According to r2SCAN+rVV10 and r2SCAN, Ag₂HgGeTe₃S in #8 has a strongest infrared line of 360 cm-1, a strongest infrared line's intensity of 513 km/mol, a total infrared intensity of 1377 km/mol and a highest polar longitudinal frequency of 375 cm-1. At the DFT-r2SCAN level, LaZn₂Ga in #38 shows an elastic constant (C11) of 120 GPa, an elastic constant (C12) of 55.5 GPa, an elastic constant (C13) of 20.3 GPa, an elastic constant (C22) of 130 GPa, an elastic constant (C23) of 30.4 GPa and an elastic constant (C33) of 151 GPa. According to DFT-r2SCAN, Sc₂Pd₅Cu in #55 has an interband ε2 (0.5 eV) of 5.0, an interband ε2 (0.75 eV) of 6.2, an interband ε2 (1 eV) of 2.6, an interband ε2 (1.25 eV) of 6.0, an interband ε2 (1.5 eV) of 18 and an interband ε2 (2 eV) of 32. According to HSE06 + SOC, positive charge carriers (holes) in SbAsS₃ in #62 has a Seebeck coefficient at 600 K (doping 1e+18 per cm³) of 704 μV/K, a Seebeck coefficient at 600 K (doping 1e+19 per cm³) of 506 μV/K, a Seebeck coefficient at 600 K (doping 1e+20 per cm³) of 311 μV/K and a Seebeck coefficient at 600 K (doping 1e+21 per cm³) of 128 μV/K. At the DFT-r2SCAN level, La₂RhPt₇P in #38 shows an absorption of a small sphere in water (400 to 700 nm) of 15 μm²/μm³ and an absorption of a small sphere in water (700 to 1350 nm) of 3.9 μm²/μm³. According to r2SCAN with the coupling to phonons, TbPtIn₅ in #123 has a Sommerfeld coefficient γ in r2SCAN of 8.40 mJ/(mol K²). According to r2SCAN+rVV10, TiV₂Se₄S₂ in #156 has a band centre from the Fermi level (filled shells, S 3p) of -3.09 eV. According to r2SCAN+rVV10, the (100) facet of ordered GeTe₀.₈S₀.₂ in #44 (top layer Ge₅Te₄S, then Ge₅Te₄S, from the bulk band edges) has a surface electron affinity of 4.2 eV. At the r2SCAN+rVV10 level, ScSAt in #59 shows a field gradient Vzz (Sc) of 0.66 ×10²¹ V/m², a field gradient's asymmetry (Sc) of 0.85, a quadrupole coupling size (Sc) of 3.49 MHz, a highest NQR line (Sc) of 0.690 MHz, a field gradient Vzz (S) of -0.60 ×10²¹ V/m² and a field gradient's asymmetry (S) of 0.64. At the DFT-PBEsol level, Ba₂Rh₂Zn in #166 shows an energy of formation of -0.3 eV per atom. According to DFT-PBEsol, ordered Sn₀.₃₇₅Si₀.₁₂₅Ge₀.₅ in #160 has a density of states within about 0.2 eV of the Fermi level of 0.147 states/eV per atom. According to DFT-r2SCAN, NiPd2Zn in Fm-3m has a density of 10.42 g/cm³, an energy above competing phases of 76 meV/atom and a states at Fermi level of 0.72 per eV per atom.